Computed values

According to BEEF-vdW, ordered Cd$_{0.25}$Zn$_{0.5}$Hg$_{0.25}$Se$_{0.25}$Te$_{0.75}$ (Cm, monoclinic) ((001)-plane biaxial strain: +2%) has a lowest ω$_{opt}$(Γ) (< 0 if imaginary) of 21.87 cm^-1.

At the r2SCAN level, HgCr$_{5}$Se$_{8}$ (C2/m, monoclinic) shows an E$_{f}$ of -0.73 eV per atom.

At the HSE06 level, N$_{\mathrm{i}}$ diffusion in GeO$_{2}$ (P4$_{2}$/mnm, tetragonal) (rutile, charge state -1) shows an energy barrier for three-dimensional migration of 2.31 eV.

At the r2SCAN and r2SCAN+rVV10 level, Cs$_{3}$ZnBr$_{5}$ (I4/mcm, tetragonal) shows a low-frequency dielectric constant of 5.7.

At the r2SCAN level, LaCu3Rh4O12 (Im-3) shows an E$_{f}$ of -1.27 eV per atom.

At the r2SCAN+rVV10 shifted to the HSE06 gap level, C18H17BrO2S (P-1) shows a direct absorption edge (α = 1 μm⁻¹) of 4.57 eV, a computed absorption edge offset above E$_{g}$ of 0.02 eV, a direct absorption edge (α = 10 μm⁻¹) of 4.59 eV, a direct-transition absorption coefficient α(589 nm) of 0.00 per μm and an ideal PCE at 0.5 μm absorber thickness (direct transitions only) of 0.0 %.

According to r2SCAN+rVV10, Fm$\bar{3}$m Au(110)/R$\bar{3}$ ZnPdF$_{6}$(12$\bar{3}$2), coincidence cell 2 has a shortest interatomic distance across the interface of 2.15 Å and an interface dipole barrier of -2.90 eV.

According to HSE06, Rb2PbO3 (Cmc21) has a computed smallest direct gap of 2.75 eV, a computed energy gap including spin-orbit interaction of 2.74 eV and a computed lowest direct bandgap including spin-orbit interaction of 2.75 eV.